Calculations on TiS2(0001) (P-3m1) covered by TaMoN(001) (P4/nmm) with r2SCAN+rVV10 (remark: this method failed a lab check: work of separation) yield a work of interfacial separation of 1.72 J/m^2. Calculations on Fd-3m Si(100) on I-43d Bi4Ge3O12(100), fit 2 with r2SCAN+rVV10 yield a work of interfacial separation of 1.73 J/m^2, a shortest nearest-neighbor distance across the interface of 1.62 Å and an interfacial dipole shift of -0.756 eV. Calculations on SnS2(0001) (P-3m1) covered by PbSe(100) (Fm-3m) with r2SCAN+rVV10 yield a work of interfacial separation of 0.35 J/m^2, a shortest nearest-neighbor distance across the interface of 3.43 Å and an interfacial dipole shift of -0.52 eV. With r2SCAN+rVV10, we obtain for P63/mmc RhTe(10-10) on R3m BaTiO3(11-20) (remark: this method failed a lab check: work of separation) a work of interfacial separation of 0.548 J/m^2.